DFT results

crystal; space group; method; magnitude of the largest Ni magnetic moment within atomic spheres [μ_B]; magnitude of the largest O magnetic moment within atomic spheres [μ_B]
SrLa3Ni2O8; Amm2; HSE06; 1.59; 0.10